## Cs2KP [P63/mmc]
r2SCAN meta-GGA results
r2SCAN gap without the coupling: 0.52 eV